DFT results

formula	space group	case	theory	frequency below which heat is carried in 100 nm grains (50%) [cm-1]	frequency below which heat is carried in 100 nm grains (90%) [cm-1]
ytterbium phosphate	I4$_{1}$/amd	calculated at 300 K	r²SCAN	84	203
UBa$_{2}$Cs$_{2}$S$_{6}$	C2/m	calculated at 300 K	r2SCAN+rVV10	44	120
chalcopyrite BeSiN2	I-42d	at 300 K	r²SCAN	284	545
IrZnBa$_{2}$O$_{6}$	Fm$\bar{3}$m	calculated at 600 K	r²SCAN	77	213
TiMnCa$_{2}$O$_{6}$	P2$_{1}$/c	calculated at 600 K	r2SCAN+U	103	372
SrAl2TeO6	C2/c	at 300 K	r²SCAN	72	276
half-Heusler PtTiGe	F$\bar{4}$3m	calculated at 600 K	r²SCAN	79	141
alpha-indium iodate	-	calculated at 300 K	r²SCAN	32	163
Sn$_{2}$SeS	Pmn2$_{1}$	calculated at 300 K	r2SCAN+rVV10	48	158
SmPS	Pnma	calculated at 300 K	r²SCAN	78	172
AgNiFeF6	P-31c	at 300 K	r2SCAN+U	54	216
ZnNiTiO4	Imma	at 600 K	r2SCAN+U	85	275